Calculated properties

Q: What does PET-MAD-S 1.6 (machine-learned potential) give for cubic Pd$_2$AuIn (Fm$\bar{3}$m, No. 225)?
A: The unit-cell volume is 267.9 Å³, the number of formula units Z is 4 and the volume per atom is 16.74 Å³.

Task: estimate the PBEsol result for Mg2YNi (Cmcm).
Answer: volume of the conventional unit cell 322.4 Å³ and number of formula units Z 4